| Crystal | Symmetry | Case | Theory | Remark | Result |
|---|---|---|---|---|---|
| Al₄Ni₅Sc | #123 | - | DFT (r2SCAN) | - | L* 69; a* 3; CIELAB yellow-blue coordinate b* -2; CIELAB chroma C* 4 |
| In₂CaSr₂As₄ | #12 | - | MS1 | - | me* 0.33 m_0 |
| MnPbLi₄O₆ | #5 | - | r2SCAN+U | - | TCW -32 K |
| MnBaO₄ | #19 | - | r2SCAN+U | - | per-atom electron population of the occupied Ba(5p) states 5.9; occupied Ba 5p band centre relative to the VBM -11.23 eV; per-atom electron population of the occupied Mn(3d) states 4.8; occupied Mn 3d band centre relative to the VBM -5.15 eV; per-atom electron population of the occupied O(2p) states 4.8; occupied O 2p band centre relative to the VBM -3.33 eV |
| Sr2V2O7 | Cmc21 | - | DFT (r2SCAN) | - | convex hull distance ΔE_hull 92 meV/atom; E_coh 5.93 eV per atom; crystallographic density Dx 4.65 g/cm3 |
| VPtAl | P63/mmc | (10-12) surface | DFT (r2SCAN) | - | E_vac − EF 4.50 eV |
| (111) L12 Cu₃Pt surface | - | - | DFT (r2SCAN) | - | E_vac − EF 4.98 eV |
| InScNa₂I₆ | #146 | - | r2SCAN+rVV10 | - | avg. Bader vol. (Na) 10.1 Å3; avg. Bader vol. (Sc) 11.6 Å3; avg. Bader vol. (In) 31.4 Å3; avg. Bader vol. (I) 52.3 Å3 |
| In₂₁Pd₁₀Pr₄ | #12 | - | DFT (r2SCAN) | - | L* 82; a* 0.00; CIELAB yellow-blue coordinate b* 1; CIELAB chroma C* 1 |
| Y3Sc2S7 | Cm | - | DFT (r2SCAN) | - | visible light transmittance of a 10 nm film 87 %; energy width ΔE of the hyperbolic window 0.65 eV; absorptive part ε2 of the interband dielectric function averaged from 800 to 2500 nm 3.2 |
| Al₅Cu₆Nb | #65 | - | DFT-PBEsol | doubtful: it relaxed to a cell whose proportions differ from the given one's by over 8% | formation energy from the elements -0.16 eV per atom |
| zinc-blende SiGe | F-43m | - | DFT-PBEsol | - | calculated Vickers hardness (empirical relation) 8.686 GPa; longitudinal wave velocity of the polycrystalline aggregate 6.337 km/s; polycrystalline shear wave velocity 3.822 km/s; θD from elastic constants 454.3 K |
| VZn | P4/mmm | - | DFT (r2SCAN) | - | electronic DOS at the Fermi energy 0.49 per eV per atom |
| Sc4Pt5Zn | P4/mmm | - | DFT (r2SCAN) | - | absorption cross section per particle volume (C_abs/V) for a small sphere immersed in water, 400 to 700 nm 28 μm²/μm³; absorption cross section per particle volume (C_abs/V) for a small sphere immersed in water, 700 to 1350 nm 5.7 μm²/μm³ |
| GaSb/AlAs0.9375Sb0.0625 on In0.55Ga0.45As(110) | - | - | HSE06 + SOC | - | electron barrier from the first layer into the second layer 0.0566 eV; hole barrier from the first layer into the second layer 1.24 eV; calculated band gap of the first layer 0.397 eV; calculated band gap of the second layer 1.70 eV |
| InScMnTe₃ | #63 | - | r2SCAN+rVV10 | - | K/μ 2.11; vl 2.88 km/s; speed of sound (transverse waves) 1.55 km/s; mean sound speed 1.74 km/s; TD 168 K; glass limit of κ_lat 0.35 W/(m K) |
| ZnNb₂Zr₂ | #123 | - | r2SCAN with the coupling to phonons | - | electronic heat capacity coefficient calculated with r2SCAN, after any correction for spin-orbit interaction 18.59 mJ/(mol K²) |
| ZrSc₃Na₃Se₈ | #166 | - | DFT (r2SCAN) | - | average Bader charge of Na 0.86 e; average Bader charge of Sc 1.82 e; average Bader charge of Zr 2.09 e; average Bader charge of Se -1.27 e |
| ScAgSrSe₂S | #63 | - | DFT (r2SCAN) | - | electric field gradient Vzz at Sc 1.62 ×10²¹ V/m²; (Vxx − Vyy)/Vzz at the Sc site 0.10; modulus of the scandium nuclear quadrupole coupling e²Qq/h 8.59 MHz; maximum scandium nuclear quadrupole resonance (NQR) frequency 1.84 MHz; electric field gradient Vzz at Se 7.62 ×10²¹ V/m²; (Vxx − Vyy)/Vzz at the Se site 0.43 |
| AlSc₃O₆ | #206 | - | DFT (r2SCAN) | - | calculated band gap 3.69 eV |
| (001) SnMgSr surface | #62 | slab thickness = 13.1 Å | DFT (r2SCAN) | - | calculated band gap 0.28 eV |
| In₂Ag₃MgY₃ | #38 | - | DFT (r2SCAN) | - | bulk modulus 72 GPa |
| PrBO3 | Pnma | - | hybrid DFT (HSE06) | - | atomic volume 12.0 Å³ per atom |
| Ra2LaNbO6 | C2/m | - | r2SCAN shifted to the HSE06 gap | - | long-wavelength limit of the optical refractive index n∞ 2.07; electronic contribution to the dielectric constant 4.29; real part of the complex refractive index at 589 nm 2.12; birefringence in the long-wavelength limit 0.008; birefringence value (Δn) at λ = 589 nm 0.009; Abbe value 31 |